DFT results

We ran r2SCAN meta-GGA on tetragonal GaMn<sub>2</sub>Ni (No. 119) and found that its magnetic moment is 0.15 μB per atom.
When Ge<sub>2</sub>Rh<sub>2</sub>U (No. 139) is calculated with DFT-LDA, the magnetic moment is 0.00 μB per atom.
When CuIn<sub>5</sub>Pu (No. 123) is calculated with r2SCAN meta-GGA, the magnetic moment is 0.00 μB per atom.
When LaTiGe (P4/nmm) is calculated with DFT (PBEsol) (remark: the magnetic order is undecided), the magnetic moment is 0.06 μB per atom.